Simulation summary

compound; space group; method; remark; result
TlBa6Ru4NbO18; P-3m1, #164; r²SCAN+rVV10; -; "highest magnetic moment on any atom 1.29 Bohr magnetons; magnetization 0.00 T; energy gain of the FM state over the most stable alternative spin configuration -37 meV per magnetic atom"
TlPr2MnTe5; C2/m, #12; r²SCAN; 4f moments left out; "highest magnetic moment on any atom 4.13 Bohr magnetons; magnetization 0.00 T; abs(P(EF)) 0.00 %; energy gain of the FM state over the most stable alternative spin configuration -142 meV per magnetic atom"
LaZr5N8; P21/m, #11; r²SCAN; the magnetic order is undecided; "highest magnetic moment on any atom 0.26 Bohr magnetons; magnetization 0.05 T; abs(P(EF)) 41 %; energy gain of the FM state over the most stable alternative spin configuration 0.0 meV per magnetic atom"
Sr2CoScPO3; P4/nmm, #129; r²SCAN; the magnetic order is undecided; "highest magnetic moment on any atom 0.67 Bohr magnetons; magnetization 0.06 T; abs(P(EF)) 35 %; energy gain of the FM state over the most stable alternative spin configuration 0.0 meV per magnetic atom"
KCu2Cl4F; P-1; r²SCAN; the magnetic order is undecided; "highest magnetic moment on any atom 0.64 Bohr magnetons; magnetization 0.00 T; energy gain of the FM state over the most stable alternative spin configuration -5 meV per magnetic atom"
manganese silicon nitride (MnSiN2); I-42d, #122; r²SCAN; -; "highest magnetic moment on any atom 3.79 Bohr magnetons; magnetization 0.00 T; energy gain of the FM state over the most stable alternative spin configuration -351 meV per magnetic atom"
MoGa6Al7Sb7As7; R3, #146; r²SCAN+rVV10; the magnetic order is undecided; "highest magnetic moment on any atom 1.88 Bohr magnetons; magnetization 0.05 T; abs(P(EF)) 98 %; energy gain of the FM state over the most stable alternative spin configuration -1 meV per magnetic atom"
ZnMo2O4; Fd-3m; r²SCAN+U; -; "highest magnetic moment on any atom 1.74 Bohr magnetons; magnetization 0.00 T; energy gain of the FM state over the most stable alternative spin configuration -226 meV per magnetic atom"
FePt5Ga2; Cmmm, #65; r²SCAN; -; "highest magnetic moment on any atom 3.35 Bohr magnetons; magnetization 0.00 T; abs(P(EF)) 0.00 %; energy gain of the FM state over the most stable alternative spin configuration -7 meV per magnetic atom"
Sc2Ge; P-62m; r²SCAN; -; "highest magnetic moment on any atom 0.61 Bohr magnetons; magnetization 0.37 T; abs(P(EF)) 69 %; energy gain of the FM state over the most stable alternative spin configuration 32 meV per magnetic atom"
Ag6(TeO6)(O2); R-3, #148; r²SCAN+rVV10; -; "highest magnetic moment on any atom 0.29 Bohr magnetons; magnetization 0.00 T; energy gain of the FM state over the most stable alternative spin configuration -19 meV per magnetic atom"
CaNpO4; C2/m; r²SCAN+rVV10; the magnetic order is undecided; "highest magnetic moment on any atom 0.95 Bohr magnetons; magnetization 0.15 T"
CuFeHf2O6; P21/c, #14; r²SCAN+U; -; "highest magnetic moment on any atom 3.69 Bohr magnetons; magnetization 0.00 T; energy gain of the FM state over the most stable alternative spin configuration -134 meV per magnetic atom"
Co9Pd; Amm2, #38; r²SCAN; -; "highest magnetic moment on any atom 1.99 Bohr magnetons; magnetization 1.73 T; abs(P(EF)) 69 %; energy gain of the FM state over the most stable alternative spin configuration 93 meV per magnetic atom"
NdRuO3 perovskite; -; r²SCAN; 4f moments left out; "highest magnetic moment on any atom 0.57 Bohr magnetons; magnetization 0.00 T; energy gain of the FM state over the most stable alternative spin configuration -7.6 meV per magnetic atom"
MnGaAlTe3Se; Pmn21, #31; r²SCANh; -; "highest magnetic moment on any atom 4.40 Bohr magnetons; magnetization 0.00 T; energy gain of the FM state over the most stable alternative spin configuration -42 meV per magnetic atom"
τ-Mo2Co21B6; -; r²SCAN; -; "highest magnetic moment on any atom 2.12 Bohr magnetons; magnetization 1.03 T; abs(P(EF)) 44 %; energy gain of the FM state over the most stable alternative spin configuration 20 meV per magnetic atom"
Ca2FePdO6; P21/c, #14; HSE; -; "highest magnetic moment on any atom 3.30 Bohr magnetons; magnetization 0.00 T"
Cr4ZrN5; I4/m, #87; GGA-PBEsol; -; "highest magnetic moment on any atom 1.93 Bohr magnetons; magnetization 0.00 T; abs(P(EF)) 0.00 %; energy gain of the FM state over the most stable alternative spin configuration -141 meV per magnetic atom"
Tb6FeSb2; P-62m; r²SCAN; 4f moments left out; "highest magnetic moment on any atom 2.71 Bohr magnetons; magnetization 0.02 T; abs(P(EF)) 27 %; energy gain of the FM state over the most stable alternative spin configuration 43 meV per magnetic atom"
BaLaMgRuO6; I-4; r²SCAN; -; "highest magnetic moment on any atom 1.54 Bohr magnetons; magnetization 0.00 T; energy gain of the FM state over the most stable alternative spin configuration -32 meV per magnetic atom"
HfFeZn2; R-3m, #166; r²SCAN; the magnetic order is undecided; "highest magnetic moment on any atom 2.69 Bohr magnetons; magnetization 0.07 T; abs(P(EF)) 3 %"
nickel(III) oxide (Ni2O3); R-3c, #167; r²SCAN+U; -; "highest magnetic moment on any atom 1.17 Bohr magnetons; magnetization 0.51 T; abs(P(EF)) 100 %"
MnTiIrO6; P312; r²SCAN+U; -; "highest magnetic moment on any atom 3.64 Bohr magnetons; magnetization 0.25 T; abs(P(EF)) 100 %; energy gain of the FM state over the most stable alternative spin configuration 40 meV per magnetic atom"